compound, space group, functional, result, experiment
K4GeO4, P21/c, r²SCAN, electron DOS mass m_de 0.45 m_0; 300 K effective density of conduction-band states N_C 7.6e+18 cm⁻³; ΔE to next CB 1.61 eV; valence-band hole effective mass 22 m_0; m_h* (DOS) 18 m_0; VB effective density of states at 300 K 1.9e+21 cm⁻³, -
Sr4P2BrCl, No. 10, r2SCAN+rVV10, electron DOS mass m_de 1.0 m_0; 300 K effective density of conduction-band states N_C 2.6e+19 cm⁻³; ΔE to next CB 0.00 eV; valence-band hole effective mass 3.2 m_0; m_h* (DOS) 4.4 m_0; VB effective density of states at 300 K 2.4e+20 cm⁻³, -
Sc6TeO12, No. 148, r²SCAN, electron DOS mass m_de 3.0 m_0; 300 K effective density of conduction-band states N_C 1.3e+20 cm⁻³; ΔE to next CB 0.69 eV; valence-band hole effective mass 4.4 m_0; m_h* (DOS) 7.4 m_0; VB effective density of states at 300 K 5e+20 cm⁻³, -
Zn3Ga2(SeO3)6, P21/c, r²SCAN, electron DOS mass m_de 10 m_0; 300 K effective density of conduction-band states N_C 8e+20 cm⁻³; ΔE to next CB 0.00 eV; valence-band hole effective mass 4.6 m_0; m_h* (DOS) 4.6 m_0; VB effective density of states at 300 K 2.5e+20 cm⁻³, -
Cu2FeF9, No. 164, r2SCAN+U, electron DOS mass m_de 4.7 m_0; 300 K effective density of conduction-band states N_C 2.6e+20 cm⁻³; spacing of the two lowest conduction bands in the spin channel of the CBM 0.19 eV; valence-band hole effective mass 1.3 m_0; m_h* (DOS) 9.1 m_0; VB effective density of states at 300 K 6.9e+20 cm⁻³, -
FrLiMoO4, F-43m, r2SCAN+U, electron DOS mass m_de 5.4 m_0; 300 K effective density of conduction-band states N_C 3.1e+20 cm⁻³; ΔE to next CB 0.07 eV; valence-band hole effective mass 4.2 m_0; m_h* (DOS) 17 m_0; VB effective density of states at 300 K 1.8e+21 cm⁻³, -
Fr2LiGdI6, No. 225, r2SCAN+rVV10, electron DOS mass m_de 26 m_0; 300 K effective density of conduction-band states N_C 3.4e+21 cm⁻³; spacing of the two lowest conduction bands in the spin channel of the CBM 0.04 eV; opposite-spin CB edge relative to the overall CB minimum 0.70 eV; valence-band hole effective mass 1.2 m_0; m_h* (DOS) 4.6 m_0, -
SrPd(PO4)2, No. 147, r²SCAN, electron DOS mass m_de 39 m_0; 300 K effective density of conduction-band states N_C 6.1e+21 cm⁻³; ΔE to next CB 0.00 eV; valence-band hole effective mass 3.4 m_0; m_h* (DOS) 5.6 m_0; VB effective density of states at 300 K 3.4e+20 cm⁻³, -
RaSr2O3, No. 164, r²SCAN, electron DOS mass m_de 1.3 m_0; 300 K effective density of conduction-band states N_C 3.7e+19 cm⁻³; ΔE to next CB 1.97 eV; valence-band hole effective mass 3.0 m_0; m_h* (DOS) 6.9 m_0; VB effective density of states at 300 K 4.5e+20 cm⁻³, -
Li2CuBr3, Imm2, r²SCAN, electron DOS mass m_de 0.36 m_0; 300 K effective density of conduction-band states N_C 5.4e+18 cm⁻³; ΔE to next CB 2.21 eV; valence-band hole effective mass 3.0 m_0; m_h* (DOS) 8.4 m_0; VB effective density of states at 300 K 6.1e+20 cm⁻³, -
K2CdCl3F, Immm, r2SCAN+rVV10, electron DOS mass m_de 0.48 m_0; 300 K effective density of conduction-band states N_C 8.4e+18 cm⁻³; ΔE to next CB 2.06 eV; valence-band hole effective mass 1.4 m_0; m_h* (DOS) 3.6 m_0; VB effective density of states at 300 K 1.7e+20 cm⁻³, -
Bi2SeCl2, C2/m, r2SCAN+rVV10, electron DOS mass m_de 1.0 m_0; 300 K effective density of conduction-band states N_C 2.7e+19 cm⁻³; ΔE to next CB 0.50 eV; valence-band hole effective mass 0.85 m_0; m_h* (DOS) 1.0 m_0; VB effective density of states at 300 K 2.6e+19 cm⁻³, -
KTl2In3F12, No. 166, r²SCAN, electron DOS mass m_de 0.69 m_0; 300 K effective density of conduction-band states N_C 1.4e+19 cm⁻³; ΔE to next CB 1.69 eV; valence-band hole effective mass 19 m_0; m_h* (DOS) 21 m_0; VB effective density of states at 300 K 2.4e+21 cm⁻³, -
KCuF5, No. 74, r²SCAN, electron DOS mass m_de 7.2 m_0; 300 K effective density of conduction-band states N_C 4.9e+20 cm⁻³; spacing of the two lowest conduction bands in the spin channel of the CBM 0.04 eV; valence-band hole effective mass 0.87 m_0; m_h* (DOS) 7.7 m_0; VB effective density of states at 300 K 5.4e+20 cm⁻³, -
AcBeThN3, No. 11, r²SCAN, electron DOS mass m_de 0.61 m_0; 300 K effective density of conduction-band states N_C 1.2e+19 cm⁻³; ΔE to next CB 0.89 eV; valence-band hole effective mass 0.82 m_0; m_h* (DOS) 1.9 m_0; VB effective density of states at 300 K 6.5e+19 cm⁻³, -
C6H16Cl2CuN8O2S2, P21/c, r2SCAN+rVV10, electron DOS mass m_de 13 m_0; 300 K effective density of conduction-band states N_C 1.2e+21 cm⁻³; spacing of the two lowest conduction bands in the spin channel of the CBM 0.00 eV; opposite-spin CB edge relative to the overall CB minimum 2.81 eV; valence-band hole effective mass 8.3 m_0; m_h* (DOS) 6.1 m_0, -
Na2NpCl5, No. 63, r2SCAN+rVV10, electron DOS mass m_de 12 m_0; 300 K effective density of conduction-band states N_C 1.1e+21 cm⁻³; spacing of the two lowest conduction bands in the spin channel of the CBM 0.00 eV; opposite-spin CB edge relative to the overall CB minimum 0.79 eV; valence-band hole effective mass 36 m_0; m_h* (DOS) 16 m_0, -
MgBr2·H2O, No. 62, r2SCAN+rVV10, electron DOS mass m_de 0.32 m_0; 300 K effective density of conduction-band states N_C 4.6e+18 cm⁻³; ΔE to next CB 1.20 eV; valence-band hole effective mass 2.3 m_0; m_h* (DOS) 3.8 m_0; VB effective density of states at 300 K 1.9e+20 cm⁻³, -
CeNpS4, No. 123, r²SCAN, electron DOS mass m_de 17 m_0; 300 K effective density of conduction-band states N_C 1.8e+21 cm⁻³; spacing of the two lowest conduction bands in the spin channel of the CBM 0.00 eV; valence-band hole effective mass 2.6 m_0; m_h* (DOS) 3.9 m_0; VB effective density of states at 300 K 2e+20 cm⁻³, -
Ba2Zr7O16, R-3, r²SCAN, electron DOS mass m_de 6.0 m_0; 300 K effective density of conduction-band states N_C 3.7e+20 cm⁻³; ΔE to next CB 0.23 eV; valence-band hole effective mass 3.3 m_0; m_h* (DOS) 3.7 m_0; VB effective density of states at 300 K 1.8e+20 cm⁻³, -
Rb3NpS4, No. 13, r2SCAN+rVV10, electron DOS mass m_de 3.8 m_0; 300 K effective density of conduction-band states N_C 1.8e+20 cm⁻³; spacing of the two lowest conduction bands in the spin channel of the CBM 0.15 eV; valence-band hole effective mass 8.3 m_0; m_h* (DOS) 10 m_0; VB effective density of states at 300 K 8.2e+20 cm⁻³, -
HgAsP, No. 160, r2SCAN+rVV10, electron DOS mass m_de 0.78 m_0; 300 K effective density of conduction-band states N_C 1.7e+19 cm⁻³; ΔE to next CB 1.39 eV; valence-band hole effective mass 0.32 m_0; m_h* (DOS) 1.9 m_0; VB effective density of states at 300 K 6.7e+19 cm⁻³, -
ZnS, No. 186, r²SCAN, electron DOS mass m_de 0.20 m_0; 300 K effective density of conduction-band states N_C 2.3e+18 cm⁻³; ΔE to next CB 0.00 eV; valence-band hole effective mass 1.3 m_0; m_h* (DOS) 2.1 m_0; VB effective density of states at 300 K 7.4e+19 cm⁻³, ZnS (phase not stated): hole mass 0.59 m_e
GeVF4, No. 31, r2SCAN+U, electron DOS mass m_de 1.1 m_0; 300 K effective density of conduction-band states N_C 2.8e+19 cm⁻³; spacing of the two lowest conduction bands in the spin channel of the CBM 0.00 eV; opposite-spin CB edge relative to the overall CB minimum 0.22 eV; valence-band hole effective mass 15 m_0; m_h* (DOS) 9.4 m_0, -
GeSiON2, Cm, r²SCAN, electron DOS mass m_de 0.45 m_0; 300 K effective density of conduction-band states N_C 7.6e+18 cm⁻³; ΔE to next CB 2.40 eV; valence-band hole effective mass 3.0 m_0; m_h* (DOS) 4.6 m_0; VB effective density of states at 300 K 2.4e+20 cm⁻³, -
ordered inverse spinel MgIn2O4, No. 91, r²SCAN, electron DOS mass m_de 0.25 m_0; 300 K effective density of conduction-band states N_C 3.1e+18 cm⁻³; ΔE to next CB 2.56 eV; valence-band hole effective mass 3.6 m_0; m_h* (DOS) 9.2 m_0; VB effective density of states at 300 K 7e+20 cm⁻³, -
Cs4Mn2PdF12, I41/amd, r2SCAN+U, electron DOS mass m_de 4.9 m_0; 300 K effective density of conduction-band states N_C 2.7e+20 cm⁻³; spacing of the two lowest conduction bands in the spin channel of the CBM 0.14 eV; valence-band hole effective mass 45 m_0; m_h* (DOS) 18 m_0; VB effective density of states at 300 K 2e+21 cm⁻³, -
Rb2MnP2S6, No. 14, r2SCAN+rVV10, electron DOS mass m_de 4.8 m_0; 300 K effective density of conduction-band states N_C 2.6e+20 cm⁻³; spacing of the two lowest conduction bands in the spin channel of the CBM 0.00 eV; valence-band hole effective mass 18 m_0; m_h* (DOS) 13 m_0; VB effective density of states at 300 K 1.1e+21 cm⁻³, -
Tl2BaWF8, No. 2, r2SCAN+U, electron DOS mass m_de 8.8 m_0; 300 K effective density of conduction-band states N_C 6.6e+20 cm⁻³; spacing of the two lowest conduction bands in the spin channel of the CBM 0.24 eV; m_h* (DOS) 22 m_0; VB effective density of states at 300 K 2.7e+21 cm⁻³; valence-band separation E_v1 − E_v2 within the VBM spin channel 0.26 eV, -
Rb2MgNiF6, No. 123, r2SCAN+U, electron DOS mass m_de 23 m_0; 300 K effective density of conduction-band states N_C 2.8e+21 cm⁻³; spacing of the two lowest conduction bands in the spin channel of the CBM 0.00 eV; valence-band hole effective mass 18 m_0; m_h* (DOS) 20 m_0; VB effective density of states at 300 K 2.3e+21 cm⁻³, -
RaCaOsO6, No. 149, r²SCAN, electron DOS mass m_de 1.5 m_0; 300 K effective density of conduction-band states N_C 4.5e+19 cm⁻³; ΔE to next CB 0.29 eV; valence-band hole effective mass 2.0 m_0; m_h* (DOS) 1.8 m_0; VB effective density of states at 300 K 5.9e+19 cm⁻³, -
Lu2Mo3O12, No. 113, r²SCAN, electron DOS mass m_de 1.9 m_0; 300 K effective density of conduction-band states N_C 6.3e+19 cm⁻³; ΔE to next CB 0.28 eV; valence-band hole effective mass 43 m_0; m_h* (DOS) 27 m_0; VB effective density of states at 300 K 3.5e+21 cm⁻³, -